## tetragonal InCd2LiSe4 in #121
N12 results
conventional cell volume: 435.9 Å³
number of atoms in the cell: 16
volume per atom: 27.25 Å³

## antiperovskite GaCr3N in #221
DFT-r2SCAN results
conventional cell volume: 55.01 Å³
number of atoms in the cell: 5